{"formula": "MnTeF2", "sg": "R-3m", "xc": "r²SCAN+U+rVV10", "ε″ (interband, 0.5 eV)": 0.00, "ε″ (interband, 0.75 eV)": 0.00, "ε″ (interband, 1 eV)": 0.00, "ε″ (interband, 1.25 eV)": 0.00, "ε″ (interband, 1.5 eV)": 0.01, "ε″ (interband, 2 eV)": 0.40}
{"formula": "Y3Al5S12", "sg": "Ia-3d", "xc": "r2SCAN meta-GGA", "Y-site Vzz [×10²¹ V/m²]": -2.71, "electric field gradient asymmetry η at the yttrium nucleus": 0.46, "S-site Vzz [×10²¹ V/m²]": 4.78, "electric field gradient asymmetry η at the sulfur nucleus": 0.62, "S NQCC (absolute value) [MHz]": 8.02, "highest pure quadrupole resonance frequency of sulfur [MHz]": 4.26}
{"formula": "Y6GaTe5", "sg": "C2/m", "case": "neutral Y vacancy (site 2 of 2), 36-atom cell, from the pure elements", "xc": "r²SCAN+SOC", "remark": "doubtful: it includes the strain energy of another functional's geometry", "energy of formation [eV]": 1.59}
{"formula": "tetragonal MgAs2", "sg": "I4122", "case": "at 600 kelvin", "xc": "r2SCAN meta-GGA", "percentage ratio of third-order to harmonic forces under classical thermal sampling": 25, "four-phonon percentage of the total scattering rate of heat-carrying phonons": 15, "percentage contribution of tunneling to thermal conductivity": 4}
{"formula": "hexagonal Co6ZnGaSn4", "sg": "P6/mmm", "xc": "HSE06 hybrid DFT", "remark": "doubtful", "average volume per atom [Å3/atom]": 17.2}
{"formula": "YCu3Al2", "sg": "Cmmm", "xc": "DFT (PBEsol)", "average volume per atom [Å3/atom]": 15.4}
{"formula": "Y2ScMg8", "sg": "C2/m", "xc": "r2SCAN meta-GGA", "ε″ (interband, 3 eV)": 9.5, "ε″ (interband, 5 eV)": 3.4}
{"formula": "pyrochlore lutetium dititanate", "sg": "Fd-3m", "expt.": "density = 7290 kg/m³", "xc": "r2SCAN meta-GGA", "energy above the convex hull [meV per atom]": 19, "cohesive energy of the solid [eV per atom]": 7.04, "mass per unit volume [g cm⁻³]": 7.41}